YVS4 (P-1) by r²SCAN+rVV10 shifted to the HSE06 gap -> n (λ = 589 nm, E at 24° to c) 2.72, refractive index at 589 nm in a direction 27° from the b axis 2.90, principal refractive index at 589 nm (9° from a) 3.12